* Tl$_2$IBr [P4/mmm]: r2SCAN+rVV10 volume of the unit cell 157.1 Å³, number of formula units Z 1
* ZrRh [Cmcm]: PBEsol unit cell volume 140.6 Å³, number of atoms in the cell 8
* SrCo$_6$S$_8$ [R-3]: r2SCAN unit cell volume (hexagonal axes) 729.9 Å³, number of formula units Z 3
* Ni3Cu3Sn2 [R-3m]: MACE-MPA-0 (machine-learned potential) unit cell volume (hexagonal axes, Z = 3) 328.6 Å³, volume per atom 13.69 Å³